Calculated properties

Ag1 Ba1 Ga1 Zn2 (space group I4mm) was studied in r2SCAN, where its unit cell volume equals 226.0 Å³, its number of atoms in the cell equals 10 and its volume per atom equals 22.60 Å³.
Within PBE, PdAuSn8 (space group C222) is found to have a unit cell volume (Z = 2) of 512.6 Å³ and a volume per atom of 25.63 Å³.
Al1 Ge4 (space group P1̄) was studied in r2SCAN, where its unit cell volume (Z = 8) equals 881.2 Å³.
Within r2SCAN+rVV10, beta-NaFeO₂ is found to have a unit cell volume of 212.5 Å³ and a number of formula units Z of 4.
Mn1 Ru5 Ti6 (space group Immm) was studied in r2SCAN, where its unit cell volume equals 340.6 Å³ and its number of atoms in the cell equals 24.
Within PBEsol, Pu2C3-type Y₂C₃ is found to have a unit cell volume of 537.4 Å³ and a number of atoms in the cell of 40.
Hg1 Mg2 Te3 (space group Cmc2₁) was studied in r2SCAN+rVV10, where its unit cell volume equals 811.9 Å³ and its number of atoms in the cell equals 24.
Within r2SCAN, Y3TaB7 (space group Cmcm) is found to have a unit cell volume (Z = 4) of 540.3 Å³.
Within EAM (force field), Mg1 Pt1 Zr2 (space group P4mm) is found to have a unit cell volume (4 atoms) of 82.83 Å³.
Ge3 In7 (space group P3̄) was studied in r2SCAN, where its unit cell volume equals 2044 Å³, its number of atoms in the cell equals 80 and its volume per atom equals 25.55 Å³.
M'-YTaO₄ was studied in LDA, where its unit cell volume equals 139.9 Å³ and its number of formula units Z equals 2.
Within PET-OMat-S (machine-learned potential), Au6 Bi1 Ni1 (space group P4/mmm) is found to have a unit cell volume (Z = 1) of 148.9 Å³.
Br1 O2 Sb1 Sr1 (space group P2₁/m) was studied in PBEsol, where its unit cell volume equals 219.0 Å³ and its number of formula units Z equals 2.
As2 Co1 Ti6 (space group P6̄2m) was studied in r2SCAN, where its unit cell volume (9 atoms) equals 139.2 Å³.
Within r2SCAN+D3(BJ), Ag2 Hg1 Se4 Sn1 (space group I4̄2m) is found to have a unit cell volume (Z = 2) of 443.0 Å³.
Within LDA+U, Ge1 Ni1 O6 Pt1 (space group Cm) is found to have a unit cell volume of 188.0 Å³ and a number of atoms in the cell of 18.
Within r2SCAN, Na₂Cu(SO₄)₂·6H₂O (space group P2₁/c) is found to have a unit cell volume of 597.7 Å³, a number of atoms in the cell of 62 and a volume per atom of 9.640 Å³.
Within r2SCAN, As1 Cr1 Fe1 O3 Sr2 (space group P4/nmm) is found to have a unit cell volume (16 atoms) of 244.2 Å³.
Within r2SCAN+D3(BJ), Bi1 O3 Sc1 (space group C2/m) is found to have a unit cell volume (20 atoms) of 282.1 Å³.
Within r2SCAN+rVV10, Au1 F3 Mn1 Sr2 Te2 (space group R3̄m) is found to have a unit cell volume (hexagonal axes, 54 atoms) of 1193 Å³.
Within r2SCAN+rVV10, N2 Sc1 V1 (space group P6₃/mmc) is found to have a unit cell volume (8 atoms) of 76.96 Å³.
Within PET-OMat-S (machine-learned potential), Pb3 Te5 Zn2 (space group R3̄m) is found to have a unit cell volume (hexagonal axes) of 919.7 Å³ and a number of atoms in the cell of 30.
Ca3RuFe2O9 (space group P4/mmm) was studied in PBEsol, where its unit cell volume (15 atoms) equals 162.5 Å³.
Ge2 Nb1 V2 Zr1 (space group P4mm) was studied in r2SCAN, where its unit cell volume (6 atoms) equals 96.90 Å³.
TmCuSe2 (space group P3m1) was studied in r2SCAN+rVV10, where its unit cell volume (4 atoms) equals 88.28 Å³.
Within PET-OMat-S (machine-learned potential), Pd2Mn (space group Pnma) (remark: not the ground state) is found to have a unit cell volume (12 atoms) of 181.6 Å³ and a volume per atom of 15.13 Å³.
Within PBEsol, antiperovskite Ti₃InC (space group Pm3̄m) is found to have a unit cell volume of 74.07 Å³ and a number of formula units Z of 1.
Within TM, ScHf4 (space group I4/m) is found to have a unit cell volume of 221.2 Å³ and a number of atoms in the cell of 10.
Within PBE, β-LiAl is found to have a unit cell volume of 257.3 Å³ and a number of formula units Z of 8.
Al1 As3 Ga4 N2 (space group C2) was studied in PBEsol, where its unit cell volume equals 341.9 Å³ and its number of atoms in the cell equals 20.
Within PBEsol, Ba3 O4 Zn1 (space group R3̄c) is found to have a unit cell volume (hexagonal axes) of 867.5 Å³, a number of formula units Z of 6 and a volume per atom of 18.07 Å³.
Within HSE06, Sc1 Se1 (space group P6̄m2) is found to have a unit cell volume of 40.86 Å³ and a number of atoms in the cell of 2.